[rSCAN] GaAl2Bi3 (space group P3m1): unit cell volume (12 atoms) = 387.9 Å³
[r²SCAN] hexagonal HfZr2 (space group P6/mmm): unit-cell volume (Z = 1) = 67.93 Å³
[PET-OMat-S (machine-learned potential)] Li (space group Cmcm): volume of the unit cell = 80.44 Å³, number of atoms in the cell = 4, volume per atom = 20.11 Å³
[r²SCAN] monoclinic FLaO2Pb (space group P2_1/m): conventional cell volume (Z = 2) = 198.2 Å³
[GGA-PBEsol] tetragonal ordered Hg0.5Zn0.5S0.5Se0.5 (space group P4/mmm): cell volume = 78.30 Å³, number of atoms in the cell = 4
[HSE] orthorhombic CdHg2Se3 (space group Imm2): unit-cell volume (12 atoms) = 351.7 Å³
[GFN1-xTB (tight binding)] cubic C3Ge5 (space group P-43m): cell volume = 122.5 Å³, number of atoms in the cell = 8, volume per atom = 15.31 Å³
[r²SCAN] triclinic Cu4NbTi4W3 (space group P-1): volume of the unit cell = 354.9 Å³, number of atoms in the cell = 24